Compound & Symmetry & Case & Theory & Result \\
\hline
γ-silicon nitride & - & substitutional chromium on the silicon site, site 8a at 0.12 0.12 0.12 & r2SCAN with HSE06 band edges & zero-phonon line energy E_ZPL for capture of a hole by the defect with charge -1 3.35 eV; dFC (hole capture, initial charge state -1) 0.68 eV; average phonon energy for hole capture in charge state -1 100 meV; HR factor S, lower limit (h⁺ capture, charge state -1) 6.9; classical NMP hole-capture barrier (initial charge state -1) 2.59 eV; emission maximum assuming radiative hole capture by a center of charge -1 2.66 eV \\
NaZrBr4 & P2/m & - & HSE06 & calculated bandgap energy 1.29 eV \\